Computed values

| Compound | Symmetry | System | Theory | Remark | Result |
|---|---|---|---|---|---|
| orthorhombic Ag₅AuZn₆ | Immm | - | r²SCAN | - | optical absorption per unit volume of a small spherical particle in water between 400 and 700 nm 22 μm²/μm³; optical absorption per unit volume of a small spherical particle in water between 700 and 1350 nm 0.64 μm²/μm³ |
| monoclinic RbCoVCl₆ | C2 | - | r2SCAN+U+rVV10 shifted to the HSE06 gap | - | n(0) 1.73; high-frequency dielectric constant 2.99; 589 nm refractive index 1.76; optical anisotropy Δn in the long-wavelength limit 0.035; birefringence (λ = 589 nm) 0.044; Abbe number Vd 28 |
| tetragonal NaLiS | P4/nmm | - | r2SCAN+rVV10 | - | calculated density 1.99 g/cc; energy relative to competing phases -16 meV/atom; cohesive energy of the solid 3.35 eV per atom |
| orthorhombic Mn₂FeGe₃ | Cmmm | - | r²SCAN | - | bulk modulus B 128 GPa |
| orthorhombic Th₂AmAs₃ | Immm | - | r2SCAN+rVV10 | - | average Bader charge of Th 1.90 e; average Bader charge of Am 1.32 e; average Bader charge of As -1.71 e |
| Ba2SrGe2 | P4/mbm | - | r²SCAN | - | average Bader charge of Ba 1.08 e; average Bader charge of Sr 1.04 e; average Bader charge of Ge -1.51 e |
| monoclinic Ti₆AlSn | P2₁/m | - | r²SCAN | - | atomic volume 17.4 Å³/atom |
| rhombohedral Y₈CN₃S₄ | R-3m | - | r²SCAN | - | theoretical bandgap energy 0.00 eV |
| Pt3Sb | I4/mmm | (112) surface, ending in 2 Pt over Pt and, on the other side, ending in Pt over Sb | r²SCAN | - | mean surface energy γ 1.15 J/m²; average isotropic surface stress (positive = tensile) 2.6 N/m |
| cubic MgNi₂Ga | Fm-3m | spin polarisation off | r²SCAN | - | atomic volume 12.5 Å³/atom |
| Ta3C2 | P-3m1 | - | r²SCAN | - | electron occupation of the 5d subshell per tantalum atom 3.8; Ta 5d-band center vs. EF (occupied states) -3.75 eV; electron occupation of the 2p subshell per carbon atom 3.3; C 2p-band center vs. EF (occupied states) -5.07 eV |
| tetragonal AgAlSi₂As₄ | I-4 | - | r2SCANh | without LO-TO splitting | highest optical phonon frequency at Γ 401 1/cm |
| orthorhombic Ti₂WGe₂Si₄ | C222 | - | r²SCAN | - | calculated density 6.939 g/cc; average nearest-neighbor distance ⟨dNN⟩ 2.544 Å; a-axis lattice constant 4.758 Å; b-axis length 8.261 Å; lattice parameter c 6.541 Å; ⟨d⟩ from the Ti site to its 14 NNs 2.837 Å |
| tetragonal V₅Rh₄Pt | P4/mmm | - | r²SCAN | - | DOS at the Fermi level 0.90 per eV per atom |
| CaRhSn2 | Cmcm | - | r²SCAN | - | elastic shear modulus 38.8 GPa; Young's modulus (Y) 99.3 GPa; negative ratio of transverse to axial strain 0.28; calculated density 7.11 g/cc; bulk modulus 73.6 GPa; universal anisotropy index A^U 0.97 |
| orthorhombic PdAgCuO₄ | Imma | +1% (001) biaxial strain | r²SCAN | - | a-axis lattice constant 5.664 Å; b-axis length 6.239 Å; lattice parameter c 9.438 Å; calculated density 6.807 g/cc; average nearest-neighbor distance ⟨dNN⟩ 1.997 Å; shortest Cu–neighbor distance in the first coordination shell 1.916 Å |
| monoclinic Sc₅O | C2/c | - | r²SCAN | - | electron occupation of the 3d subshell per scandium atom 1.8; Sc 3d-band center vs. EF (occupied states) -0.87 eV; electron occupation of the 2p subshell per oxygen atom 5.0; O 2p-band center vs. EF (occupied states) -6.56 eV |
| HfS₂ monolayer contacted by Sb (01-12) | - | - | r2SCAN+rVV10 with HSE06 band edges | this method failed a lab check: a barrier's change between two contacts, against spectra | Schottky barrier to the conduction band 0.239 eV; Schottky barrier to the valence band 1.81 eV |
| triclinic Ag₂CuAsO₄ | P1 | - | r²SCAN | - | electronic band gap at the r2SCAN level without SOC 0.32 eV |
| cubic Mn₃CrPt₁₂ | Im-3m | - | LDA | - | N(E) within ~0.4 eV of EF 0.934 states/eV per atom; spin polarisation near the Fermi level 48.42 %; Hill shear modulus 106.6 GPa; aggregate Young's modulus Y (VRH) 283.0 GPa; highest Γ-point phonon frequency of the simulation cell 215.7 1/cm; max. atomic spin moment ms 3.628 μ_B |
| RbFeO3 | Pnma | - | r²SCAN | - | largest atomic magnetic moment 1.82 μ_B; magnetization 0.00 T; ferromagnetic stabilization energy relative to the lowest competing magnetic order -89 meV per magnetic atom |
| tetragonal YCrPt₆ | P4/mmm | - | GGA-PBEsol | - | bulk modulus B 222 GPa |
| CaYAgSe3 | P21/m | - | r²SCAN | - | averaged Ag self-IFC 72 N/m; averaged Ca self-IFC 47 N/m; averaged Y self-IFC 116 N/m; averaged Se self-IFC 89 N/m |
| tetragonal Mg₅PdSn | P4/mmm | - | r²SCAN | - | reflection dip wavelength λ_dip 630 nm; dip reflectance 49 % |
| R-3c LaAlO3(10-14) on P21/c La2Si2O7(011) | - | - | r2SCAN+rVV10 with HSE06 band edges | - | valence band offset (LaAlO₃ relative to La₂Si₂O₇) -0.175 eV; conduction band offset (LaAlO₃ relative to La₂Si₂O₇) -1.88 eV |
| LaPd₃ (100) on NbB (001) | - | - | r2SCAN+rVV10 | - | interfacial work of separation 4.10 J/m²; closest atomic contact across the interface 2.07 Å; contact potential 1.32 eV |
| tetragonal Ba₄Zr₃O₁₀ | I4/mmm | oxygen-site chlorine, Wyckoff 4e, fractional coordinates (0, 0, 0.21), defect formation energy minimized over allowed chemical potentials | r2SCAN with HSE06 band edges | further charges may be stable | defect formation energy ΔHD,q (q = +1, EF = EV) -2.49 eV |
| Pb0.943Cd0.057Te | Fm-3m | random alloy | r2SCAN+rVV10 | - | average Pb–Te bond length 3.24 Å; average Cd–Te bond length 3.10 Å |
| Zr3SnC2Sb | P21/m | - | r²SCAN | - | calculated density 6.98 g/cc; cohesive energy of the solid 6.20 eV per atom; DOS(EF) 0.302 per eV per atom |
| SnS/MoS₂ vdW heterojunction | - | - | r2SCAN+rVV10 with HSE06 band edges | this method failed a lab check: barrier for holes | valence band offset (MoS₂ relative to SnS) -0.988 eV |
| Mo₀.₇₅W₀.₂₅Te₂/WTeS vdW heterojunction | - | - | HSE06 with r2SCAN's spin-orbit shift | - | theoretical band gap Eg of WTeS 1.65 eV; theoretical band gap Eg of Mo₀.₇₅W₀.₂₅Te₂ 1.33 eV |
| hexagonal U₃NiRu₂Al₃ | P-62m | - | r²SCAN | metallic, and in good metals electrons carry most of the heat | bulk-to-shear modulus ratio 2.42; longitudinal speed of sound 4.37 km/s; vt 2.26 km/s; average sound speed v_avg 2.53 km/s; Debye temperature θD 286 K; theoretical minimum κL 0.72 W m-1 K-1 |